Simulation summary

Compound	Space group	Method	Result
Pd2ZnBi intermetallic	P4/mmm, No. 123	r2SCAN	field gradient Vzz (Pd) -1.76 ×10²¹ V/m²; field gradient's asymmetry (Pd) 0.00; quadrupole coupling size (Pd) 28.1 MHz; highest NQR line (Pd) 8.43 MHz; field gradient Vzz (Zn) 2.40 ×10²¹ V/m²; field gradient's asymmetry (Zn) 0.00
ThSiTe	I4/mmm, No. 139	r²SCAN+rVV10	field gradient Vzz (Th) 10.9 ×10²¹ V/m²; field gradient's asymmetry (Th) 0.00; quadrupole coupling size (Th) 823 MHz; highest NQR line (Th) 247 MHz; field gradient Vzz (Si) -8.50 ×10²¹ V/m²; field gradient's asymmetry (Si) 0.67
C14H9ClN2O2	P2_1, No. 4	r²SCAN+rVV10	field gradient Vzz (Cl) 34.9 ×10²¹ V/m²; field gradient's asymmetry (Cl) 0.13; quadrupole coupling size (Cl) 68.9 MHz; highest NQR line (Cl) 34.5 MHz
barium yttrium copper sulfide (BaYCuS3)	P2_1/m, No. 11	r2SCAN	field gradient Vzz (Cu) 0.87 ×10²¹ V/m²; field gradient's asymmetry (Cu) 0.08; quadrupole coupling size (Cu) 4.63 MHz; highest NQR line (Cu) 2.32 MHz